Computed values

With DFT (r2SCAN), we obtain for Cr₁₃Mn₃ (#38) a unit cell volume of 427.5 Å³ and a number of atoms in the cell of 32.

Calculations on Ti₂Fe₃Sn₂ (#160) with DFT (r2SCAN) yield a unit cell volume (hexagonal axes, Z = 3) of 343.6 Å³ and a volume per atom of 16.36 Å³.

With SevenNet-0+D3(BJ) (machine-learned potential), we obtain for BiSbTe₃ (#160) a unit cell volume (hexagonal axes, 15 atoms) of 486.6 Å³.

With r²SCAN+rVV10, we obtain for Hg2AlBr5 (P21) a unit cell volume of 508.6 Å³ and a number of formula units Z of 2.

With hybrid DFT (HSE06), we obtain for LaBiO₂Te (#107) a unit cell volume (Z = 2) of 210.9 Å³ and a volume per atom of 21.09 Å³.

With MACE-MPA-0 (machine-learned potential), we obtain for Zr₂TiPt₄Si₄ (#71) a unit cell volume (22 atoms) of 356.9 Å³.

Calculations on LiSrSb (P63/mmc) with DFT (LDA) yield a unit cell volume (Z = 2) of 156.0 Å³.

With SevenNet-0 (machine-learned potential), we obtain for RbBiSTe (#160) a unit cell volume (hexagonal axes, 12 atoms) of 415.9 Å³ and a volume per atom of 34.66 Å³.

Calculations on Sr₃Y₄O₉ (#146) with DFT (r2SCAN) yield a unit cell volume (hexagonal axes, Z = 3) of 774.0 Å³ and a volume per atom of 16.12 Å³.

With PET-MAD-S 1.6 (machine-learned potential), we obtain for HfTaN₂ (#187) a unit cell volume of 43.88 Å³ and a number of formula units Z of 1.

Calculations on Ag₂Pd₃Zn (#123) with optB88-vdW yield a unit cell volume (6 atoms) of 94.30 Å³ and a volume per atom of 15.72 Å³.

With DFT-PBEsol, we obtain for CSi3 (Cmcm) a unit cell volume of 233.7 Å³ and a number of atoms in the cell of 16.

With DFT (r2SCAN), we obtain for Nb3MnSi2Sn2 (P-6m2) a unit cell volume of 295.8 Å³ and a number of formula units Z of 2.

With DFT (r2SCAN), we obtain for Fe₂NbGa (#123) a unit cell volume of 54.56 Å³ and a number of formula units Z of 1.

Calculations on manganese dioxide (MnO₂) (#205) with r²SCAN+U yield a unit cell volume of 103.0 Å³ and a number of formula units Z of 4.

Calculations on InGaTe2 (P4/mmm) with DFT-PBEsol yield a unit cell volume of 108.2 Å³, a number of formula units Z of 1 and a volume per atom of 27.04 Å³.